Computed values

compound, space group, theory, result
HfNi6Ga, P4/mmm, r2SCAN meta-GGA, EFG Vzz (Hf) 3.41 ×10²¹ V/m²; η of the EFG at Hf 0.00; absolute value of eQV_zz/h at the hafnium nucleus 278 MHz; maximum hafnium nuclear quadrupole resonance (NQR) frequency 59.5 MHz; EFG Vzz (Ga) -0.20 ×10²¹ V/m²; η of the EFG at Ga 0.00
Bi3 C2 Y6, I4/mmm, r2SCAN+rVV10, EFG Vzz (C) -0.25 ×10²¹ V/m²; η of the EFG at C 0.00
LaPt4Ge12, Im-3, r2SCAN meta-GGA, EFG Vzz (La) 0.00 ×10²¹ V/m²; EFG Vzz (Ge) 5.87 ×10²¹ V/m²; η of the EFG at Ge 0.15; absolute value of eQV_zz/h at the germanium nucleus 27.8 MHz; maximum germanium nuclear quadrupole resonance (NQR) frequency 4.63 MHz
Al3 Cu4 Mg1, P4/mmm, r2SCAN meta-GGA, EFG Vzz (Mg) -0.09 ×10²¹ V/m²; η of the EFG at Mg 0.00; absolute value of eQV_zz/h at the magnesium nucleus 0.426 MHz; maximum magnesium nuclear quadrupole resonance (NQR) frequency 0.128 MHz; EFG Vzz (Cu) -0.43 ×10²¹ V/m²; η of the EFG at Cu 0.21
La3CSb, Cmcm, r2SCAN+rVV10, EFG Vzz (C) -0.29 ×10²¹ V/m²; η of the EFG at C 0.25; EFG Vzz (Sb) -5.89 ×10²¹ V/m²; η of the EFG at Sb 0.97; absolute value of eQV_zz/h at the antimony nucleus 77.4 MHz; maximum antimony nuclear quadrupole resonance (NQR) frequency 20.6 MHz
In1 La2 Rh2, Immm, r2SCAN meta-GGA, EFG Vzz (La) 4.80 ×10²¹ V/m²; η of the EFG at La 0.04; absolute value of eQV_zz/h at the lanthanum nucleus 23.9 MHz; maximum lanthanum nuclear quadrupole resonance (NQR) frequency 5.13 MHz; EFG Vzz (Rh) 12.1 ×10²¹ V/m²; η of the EFG at Rh 0.45
Al1 B1 W2, P63/mmc, r2SCAN meta-GGA, EFG Vzz (W) 10.1 ×10²¹ V/m²; η of the EFG at W 0.00; EFG Vzz (Al) -3.58 ×10²¹ V/m²; η of the EFG at Al 0.00; absolute value of eQV_zz/h at the aluminum nucleus 12.7 MHz; maximum aluminum nuclear quadrupole resonance (NQR) frequency 3.80 MHz
YScTe3, P21/m, r2SCAN+rVV10, EFG Vzz (Y) -0.51 ×10²¹ V/m²; η of the EFG at Y 0.18; EFG Vzz (Sc) -0.70 ×10²¹ V/m²; η of the EFG at Sc 0.20; absolute value of eQV_zz/h at the scandium nucleus 3.71 MHz; maximum scandium nuclear quadrupole resonance (NQR) frequency 0.791 MHz
Rb2NaHoF6, Fm-3m, r2SCAN meta-GGA, EFG Vzz (Rb) 0.00 ×10²¹ V/m²; EFG Vzz (Na) 0.00 ×10²¹ V/m²; EFG Vzz (Ho) 0.00 ×10²¹ V/m²
Ga4 Sc2 Zr1, I4/mmm, r2SCAN meta-GGA, EFG Vzz (Sc) -0.17 ×10²¹ V/m²; η of the EFG at Sc 0.00; absolute value of eQV_zz/h at the scandium nucleus 0.906 MHz; maximum scandium nuclear quadrupole resonance (NQR) frequency 0.194 MHz; EFG Vzz (Zr) 13.2 ×10²¹ V/m²; η of the EFG at Zr 0.00
Rb2HfF6, P-3m1, r2SCAN meta-GGA, EFG Vzz (Rb) -1.43 ×10²¹ V/m²; η of the EFG at Rb 0.00; absolute value of eQV_zz/h at the rubidium nucleus 4.61 MHz; maximum rubidium nuclear quadrupole resonance (NQR) frequency 2.31 MHz; EFG Vzz (Hf) 10.7 ×10²¹ V/m²; η of the EFG at Hf 0.00
Br12 Mg1 Mn5, C2/m, r2SCAN+U+rVV10, EFG Vzz (Mg) 0.092 ×10²¹ V/m²; η of the EFG at Mg 0.01; absolute value of eQV_zz/h at the magnesium nucleus 0.443 MHz; maximum magnesium nuclear quadrupole resonance (NQR) frequency 0.133 MHz
Ga7 Ni16 Zr6, Fm-3m, r2SCAN meta-GGA, EFG Vzz (Zr) 4.85 ×10²¹ V/m²; η of the EFG at Zr 0.00; absolute value of eQV_zz/h at the zirconium nucleus 20.6 MHz; maximum zirconium nuclear quadrupole resonance (NQR) frequency 6.19 MHz
C4H10N2, P21/c, r2SCAN+rVV10, EFG Vzz (N) -9.65 ×10²¹ V/m²; η of the EFG at N 0.31; absolute value of eQV_zz/h at the nitrogen nucleus 4.77 MHz; maximum nitrogen nuclear quadrupole resonance (NQR) frequency 3.94 MHz
Ca2 Cu4 Ge4 Y1, Immm, r2SCAN meta-GGA, EFG Vzz (Cu) -1.81 ×10²¹ V/m²; η of the EFG at Cu 0.75; absolute value of eQV_zz/h at the copper nucleus 9.63 MHz; maximum copper nuclear quadrupole resonance (NQR) frequency 5.25 MHz
Al1 C2 S1 Ta4, P-6m2, r2SCAN meta-GGA, EFG Vzz (S) 5.60 ×10²¹ V/m²; η of the EFG at S 0.00; absolute value of eQV_zz/h at the sulfur nucleus 9.41 MHz; maximum sulfur nuclear quadrupole resonance (NQR) frequency 4.70 MHz
Mn1 P1 W1, Pnma, r2SCAN meta-GGA, EFG Vzz (P) 1.42 ×10²¹ V/m²; η of the EFG at P 0.83
Rb1 S3 Sn1 Y1, Pnma, r2SCAN+rVV10, EFG Vzz (Sn) -14.2 ×10²¹ V/m²; η of the EFG at Sn 0.05
K1 Na2 P1, Pmmn, r2SCAN+rVV10, EFG Vzz (K) -0.87 ×10²¹ V/m²; η of the EFG at K 0.50; absolute value of eQV_zz/h at the potassium nucleus 1.27 MHz; maximum potassium nuclear quadrupole resonance (NQR) frequency 0.663 MHz; EFG Vzz (Na) 2.18 ×10²¹ V/m²; η of the EFG at Na 0.13
Ag4 Al2 Zn5, P2/m, r2SCAN meta-GGA, EFG Vzz (Al) -0.73 ×10²¹ V/m²; η of the EFG at Al 0.32; absolute value of eQV_zz/h at the aluminum nucleus 2.60 MHz; maximum aluminum nuclear quadrupole resonance (NQR) frequency 0.766 MHz
Na2Nb3Cl9, C2/m, r2SCAN meta-GGA, EFG Vzz (Na) -0.58 ×10²¹ V/m²; η of the EFG at Na 0.70; absolute value of eQV_zz/h at the sodium nucleus 1.45 MHz; maximum sodium nuclear quadrupole resonance (NQR) frequency 0.783 MHz
C4H12Cl9NW3, P-3m1, r2SCAN+rVV10, EFG Vzz (N) 0.042 ×10²¹ V/m²; η of the EFG at N 0.00; absolute value of eQV_zz/h at the nitrogen nucleus 0.021 MHz; maximum nitrogen nuclear quadrupole resonance (NQR) frequency 0.016 MHz; EFG Vzz (W) -8.82 ×10²¹ V/m²; η of the EFG at W 0.11
C3 Mn1 N3 Rb1, P21/c, r2SCAN meta-GGA, EFG Vzz (Rb) -1.40 ×10²¹ V/m²; η of the EFG at Rb 0.50; absolute value of eQV_zz/h at the rubidium nucleus 4.52 MHz; maximum rubidium nuclear quadrupole resonance (NQR) frequency 2.35 MHz
F6 H1 Ru1, P-1, r2SCAN+rVV10, EFG Vzz (Ru) 18.8 ×10²¹ V/m²; η of the EFG at Ru 0.02; absolute value of eQV_zz/h at the ruthenium nucleus 209 MHz; maximum ruthenium nuclear quadrupole resonance (NQR) frequency 62.8 MHz; EFG Vzz (H) 0.97 ×10²¹ V/m²; η of the EFG at H 0.27
SrPd2As2, I4/mmm, r2SCAN meta-GGA, EFG Vzz (Sr) 0.23 ×10²¹ V/m²; η of the EFG at Sr 0.00; absolute value of eQV_zz/h at the strontium nucleus 1.69 MHz; maximum strontium nuclear quadrupole resonance (NQR) frequency 0.282 MHz
Cu2 Ni5 Rh1, Immm, r2SCAN meta-GGA, EFG Vzz (Rh) -1.53 ×10²¹ V/m²; η of the EFG at Rh 0.86
Ba1 F8 K2 U1, I-4m2, r2SCAN+U, EFG Vzz (Ba) -4.54 ×10²¹ V/m²; η of the EFG at Ba 0.04; absolute value of eQV_zz/h at the barium nucleus 25.9 MHz; maximum barium nuclear quadrupole resonance (NQR) frequency 13.0 MHz; EFG Vzz (F) 3.78 ×10²¹ V/m²; η of the EFG at F 0.24
Nb2Co21B6, Fm-3m, r2SCAN meta-GGA, EFG Vzz (Nb) 0.00 ×10²¹ V/m²; EFG Vzz (B) 0.35 ×10²¹ V/m²; η of the EFG at B 0.00; absolute value of eQV_zz/h at the boron nucleus 0.345 MHz; maximum boron nuclear quadrupole resonance (NQR) frequency 0.173 MHz
Au1 Hf1 Zn3, Pnma, r2SCAN meta-GGA, EFG Vzz (Hf) 20.3 ×10²¹ V/m²; η of the EFG at Hf 0.75; absolute value of eQV_zz/h at the hafnium nucleus 1651 MHz; maximum hafnium nuclear quadrupole resonance (NQR) frequency 333 MHz
Cl3 Cs1 Zn1, C2/m, r2SCAN+rVV10, EFG Vzz (Cs) 4.49 ×10²¹ V/m²; η of the EFG at Cs 0.72; absolute value of eQV_zz/h at the cesium nucleus 0.373 MHz; maximum cesium nuclear quadrupole resonance (NQR) frequency 0.075 MHz; EFG Vzz (Zn) 4.52 ×10²¹ V/m²; η of the EFG at Zn 0.70
Ba1 In1 Mg2 Si1, I4mm, r2SCAN meta-GGA, EFG Vzz (Ba) 5.35 ×10²¹ V/m²; η of the EFG at Ba 0.00; absolute value of eQV_zz/h at the barium nucleus 30.5 MHz; maximum barium nuclear quadrupole resonance (NQR) frequency 15.3 MHz; EFG Vzz (Mg) 0.69 ×10²¹ V/m²; η of the EFG at Mg 0.96
Cl4 Ga1 Li1, P21/c, r2SCAN meta-GGA, EFG Vzz (Li) 0.038 ×10²¹ V/m²; η of the EFG at Li 0.54; absolute value of eQV_zz/h at the lithium nucleus 0.037 MHz; maximum lithium nuclear quadrupole resonance (NQR) frequency 0.019 MHz; EFG Vzz (Ga) 2.75 ×10²¹ V/m²; η of the EFG at Ga 0.84